Calculated properties

r²SCAN+U predicts that CoP4O12 (P-1) has an electron effective mass for density of states calculations of 8.8 m₀, an effective conduction band density of states (300 K) of 6.5e+20 cm^-3, a separation between the lowest conduction band and the next one of the same spin of 0.02 eV, an energy of the opposite-spin conduction band minimum above the CBM of 0.18 eV, an effective mass (holes) of 11 m₀ and a hole density-of-states effective mass of 11 m₀.